First-principles data

crystal, symmetry, system, measured, method, remark, result
monoclinic HgAg2SiSe2S2, C2, -, -, r2SCAN meta-GGA, -, E above hull 37 meV atom⁻¹; cohesion energy 3.10 eV per atom; density 5.79 g/cm³; E_form (SOC) -0.367 eV per atom
monoclinic PtHf15Ge16, Cm, platinum dissolved at low concentration, -, r2SCAN meta-GGA, with the Pt on Ge, dopant heat of solution ΔH_sol -0.94 eV; dissolution energy per dopant atom at saturation 0.89 eV; volume change per dopant atom 3.7 Å³; vacancy–solute binding energy Eb 0.20 eV
tetragonal AuKSe2, P4/mbm, at T = 600 K, -, r2SCAN+rVV10, -, median group velocity vg of the heat carriers in the direction of maximum thermal conductivity 2.0 km/s; median relaxation time of heat-carrying phonons along the highest-κ direction 4.1 ps
rhombohedral CoV3Ti2, R-3m, -, -, r2SCAN meta-GGA, -, spectral width of the indefinite-permittivity range 0.00 eV; average interband ε₂ between 800 and 2500 nm 64
Mg6SnO8, Fm-3m, -, -, DFT (PBEsol), -, cell volume per atom 10.4 Å³/atom
Ga2O3, -, "Cu migration by the interstitial mechanism, β-phase, charge +1", -, HSE06 hybrid DFT, this method missed its lab check, energy barrier to migration along [0 1 0] 0.16 eV
orthorhombic Y6SbS4, Cmcm, -, -, r2SCAN meta-GGA, -, bare intraband plasma frequency ħω_p 2.25 eV; minimum unscreened ħω_p over polarizations 2.01 eV; lowest plasmon energy 16.89 eV; plasmonic figure of merit −ε′/ε″ at 633 nm 0.45; total solar absorptance of an opaque surface 45 %; daylight transmittance of a 10 nm film 50 %
Gd2Ni2In, Cmmm, -, -, r2SCAN meta-GGA, "metallic, and in good metals electrons carry most of the heat", B/G 2.18; compressional wave velocity 3.85 km/s; transverse sound velocity 2.05 km/s; Debye velocity 2.29 km/s; θ_Debye 249 K; minimum lattice thermal conductivity κ_min 0.59 W/m-K
tetragonal RhFeMgO4, P4122, -, -, r2SCAN+U, -, O c-axis RMS displacement at 298 K 0.072 Å; 298 K rms displacement ⟨u_⊥c²⟩^(1/2) of oxygen atoms 0.073 Å
tetragonal Ga2S3, I41md, conduction-band electrons, -, HSE06 + spin-orbit coupling, -, Seebeck coefficient S at room temperature and doping concentration 1e+18 cm⁻³ -408 uV/K; Seebeck coefficient S at room temperature and doping concentration 1e+19 cm⁻³ -240 uV/K; Seebeck coefficient S at room temperature and doping concentration 1e+20 cm⁻³ -138 uV/K; Seebeck coefficient S at room temperature and doping concentration 1e+21 cm⁻³ -43 uV/K
monoclinic C6Br2N4S2, P21/c, at 6 gigapascals, -, HSE06+D3, -, cell parameter a 3.502 Å; unit-cell parameter b 7.170 Å; unit cell dimension c 15.11 Å; density 3.148 g/cm³; mean nearest-neighbor separation 1.452 Å; d_avg (Br site to first-shell neighbours) 1.840 Å
AgCuIn2, P-6m2, -, -, BEEF-vdW, -, formation enthalpy 0.10 eV per atom
LiZnCl3, Cmc21, -, -, r2SCAN+rVV10, -, exfoliation energy per unit area 12.6 meV/Å²; E_exf per atom 28 meV atom⁻¹; IE (monolayer) 8.17 eV; monolayer EA 2.78 eV; overall nucleus-to-nucleus thickness of the 2D sheet 7.46 Å
Cd7Al, Fm-3m, -, -, DFT (PBEsol), doubtful, DOS within ~0.2 eV of EF 0.331 states/eV per atom
orthorhombic Zn3STe2, C222, C222-type ordering, -, HSE06 hybrid DFT, -, cell volume per atom 23.2 Å³/atom
InAlN2, P3m1, +1.6% uniaxial strain along [1-100], "Al0.5In0.5N (alloy, wurtzite, P63mc): optical gap 2.56 eV (film, sputtered on sapphire, degenerate n-type 10^20-10^21 cm-3, Burstein-Moss shifted)", TASK, -, theoretical electronic band gap 1.89 eV
Fm-3m Ag(100) on Cmcm CrB(010), -, -, -, r2SCAN+rVV10, -, work of separation 3.41 J/m2; closest atomic contact across the interface 2.50 Å; contact potential across the interface 0.0399 eV
cubic Ga2Cu3CaSb2O12, Pn-3, -, -, r2SCAN meta-GGA, -, B/G 1.95; compressional wave velocity 7.37 km/s; transverse sound velocity 4.06 km/s; Debye velocity 4.53 km/s; θ_Debye 618 K; minimum lattice thermal conductivity κ_min 1.8 W/m-K
monoclinic BaF3, P21/m, -, -, r2SCAN meta-GGA, -, elastic constant C11 84.8 GPa; elastic constant C12 17.3 GPa; elastic constant C13 36.8 GPa; elastic constant C22 111 GPa; elastic constant C23 55.8 GPa; elastic constant C33 65.0 GPa
Bi3SbO7, C2221, -, -, r2SCAN meta-GGA, -, E above hull 34 meV atom⁻¹; cohesion energy 4.05 eV per atom; density 8.78 g/cm³; E_form (SOC) -1.247 eV per atom
trigonal AuSbTe, P3m1, -, -, r2SCAN+rVV10, -, average interband ε₂ between 800 and 2500 nm 93
Sr4BiI5, C2/m, "Fe on Sr's site, site 4i at 0.5 0 0.76", -, DD-RSH-CAM, -, (0/1-) defect level above the top of the valence band 2.47 eV; (0/1-) defect level below the bottom of the conduction band 0.24 eV
Rb2MgIBr3, Immm, -, -, r2SCAN + spin-orbit coupling, -, valence-band spin splitting Δv 0.00 meV; spin-splitting parameter α of the valence band 0.00 eV Å; conduction band spin-splitting energy 0.00 meV; linear spin-splitting coefficient of the conduction band 0.00 eV Å
wadeite-type TiRb2Si3O9, -, -, -, r2SCAN meta-GGA, -, modulus of rigidity 55.6 GPa; elastic modulus (E) 135 GPa; Poisson's ratio (μ) 0.22; density 3.60 g/cm³; bulk modulus (K) 77.7 GPa; universal anisotropy index A^U 0.16